DFT results

At the r²SCAN level, Zr23O4N28 (C2/m) shows a cell volume of 1517 Å³, a number of formula units Z of 2 and a volume per atom of 13.79 Å³.
According to HSE06, ilmenite-type magnesium metastannate has a cell volume (hexagonal axes, Z = 6) of 337.6 Å³.
At the BEEF-vdW level, ScPdAg (I4mm) shows a cell volume of 110.9 Å³, a number of atoms in the cell of 6 and a volume per atom of 18.48 Å³.
At the r²SCAN level, Ti3PdZn2 (Pmmm) shows a cell volume (6 atoms) of 92.34 Å³.
According to r2SCAN+rVV10, silver vanadium phosphorus oxide (C2/m) has a cell volume (Z = 4) of 476.4 Å³.
At the HISS level, Cu3Ir4Pb2 (P-3m1) shows a cell volume (Z = 1) of 136.3 Å³.
At the PBE level, FeNi (Pm-3m) shows a cell volume of 23.18 Å³ and a number of atoms in the cell of 2.
At the HSE06 level, V3Zn (P4/mmm) shows a cell volume (4 atoms) of 53.43 Å³ and a volume per atom of 13.36 Å³.
According to r2SCAN+rVV10, CoSbS3 (Pnma) has a cell volume (20 atoms) of 368.0 Å³.
According to PET-OMat-S (machine-learned potential), yttrium oxyselenide (P-3m1) has a cell volume (5 atoms) of 87.51 Å³ and a volume per atom of 17.50 Å³.
At the LDA level, CoTe (P4/nmm) shows a cell volume of 78.08 Å³, a number of atoms in the cell of 4 and a volume per atom of 19.52 Å³.
According to PBEsol, Pb2CoZnSe4 (P4/mmm) has a cell volume (Z = 1) of 219.7 Å³ and a volume per atom of 27.46 Å³.
At the LDA level, CaMnCl4 (P2/m) shows a cell volume (6 atoms) of 135.9 Å³ and a volume per atom of 22.65 Å³.
At the r2SCAN+rVV10 level, In4SbAsP2 (I-42m) shows a cell volume of 451.8 Å³, a number of formula units Z of 2 and a volume per atom of 28.24 Å³.
According to PBEsol, Zr8Ir5RhFe2 (Cm) has a cell volume of 555.6 Å³ and a number of formula units Z of 2.
According to r2SCAN+U, NaVWCl6 (P312) has a cell volume of 215.6 Å³, a number of atoms in the cell of 9 and a volume per atom of 23.96 Å³.
According to r²SCAN, Sc3FeO6 (R-3) (remark: not the ground state) has a cell volume (hexagonal axes, Z = 6) of 690.3 Å³.
At the PBEsol level, Hf2IrRhCo2Ga2 (P-4m2) shows a cell volume (Z = 1) of 114.5 Å³.
According to r2SCAN+rVV10, Cs2(NO3)(N3) (Pmc2_1) has a cell volume of 335.7 Å³ and a number of formula units Z of 2.
According to r²SCAN, Sr4MnO5 (R-3m) has a cell volume (hexagonal axes) of 942.0 Å³ and a number of atoms in the cell of 60.
At the r²SCAN level, LaOs2Ga2B (P4/mmm) shows a cell volume (6 atoms) of 99.54 Å³.
According to r²SCAN, L12 VCo3 has a cell volume (Z = 1) of 42.04 Å³.
According to PBEsol, LaAg2AlIn (P4/mmm) has a cell volume (Z = 2) of 223.4 Å³.
According to PBE, LuZn3Sn (I4mm) has a cell volume of 198.2 Å³ and a number of formula units Z of 2.
At the r²SCAN level, HfFe8Al4 (I4/mmm) shows a cell volume (26 atoms) of 347.9 Å³.
According to PBE, NaLiBeCl4 (I-4) has a cell volume (14 atoms) of 361.2 Å³.
At the SOGGA level, Mg3Hf2TiZr3Pd3 (Cmm2) shows a cell volume of 453.5 Å³ and a number of formula units Z of 2.
According to PBEsol, Sc4O5 (I4/m) has a cell volume of 205.2 Å³ and a number of atoms in the cell of 18.
According to PET-MAD-S 1.6+D3(BJ) (machine-learned potential), Sc2InGaN4 (Ima2) has a cell volume of 442.3 Å³ and a number of formula units Z of 4.
According to HSE06, Ag2MnCr2S6 (C2/m) has a cell volume (22 atoms) of 459.6 Å³.
According to HSE06, Ba3CaFe2O9 (P-3m1) has a cell volume (15 atoms) of 196.3 Å³ and a volume per atom of 13.09 Å³.
At the SevenNet-l3i5 (machine-learned potential) level, ScBiS3 (P-1) shows a cell volume (Z = 4) of 516.4 Å³.